[r2SCAN] BaPtSb (No. 194): total magnetic moment per formula unit = 0.00 μB
[r2SCAN] NdCrAsO (No. 129) (remark: 4f moments left out): magnetic moment = 0.00 μB/formula unit
[r2SCAN] Na4Ca4Mn8Sn3Sb5 (No. 99): M_tot per f.u. = 0.00 μ_B
[r2SCAN+U+rVV10] Y3CuO6 (No. 2): magnetic moment = 0.00 μB/formula unit